Calculated properties

| compound | symmetry | theory | volume by a learned potential, on a structure that it relaxed and DFT didn't [Å³ per atom] | formation energy by a learned potential, on a structure that it relaxed and DFT didn't [eV per atom] | energy above rivals by a learned potential, on a structure that it relaxed and DFT didn't [meV per atom] |
|---|---|---|---|---|---|
| C2Ta3 | P3m1, trigonal | a learned potential, on a structure that the potential relaxed and DFT didn't | 12.82 | -0.525 | 214 |
| H10Hf7O12Ta7 | P-4m2, tetragonal | a learned potential, on a structure that the potential relaxed and DFT didn't | 10.19 | -1.994 | 80 |
| Cs3Zn2As2 | R-3m | a learned potential, on a structure that the potential relaxed and DFT didn't | 36.65 | -0.424 | 76 |
| N4Si2W | P6_3/mmc, hexagonal | a learned potential, on a structure that the potential relaxed and DFT didn't | 10.21 | -1.021 | -63 |
| Al2H2O5Pt2 | P1, triclinic | a learned potential, on a structure that the potential relaxed and DFT didn't | 8.85 | -1.901 | 99 |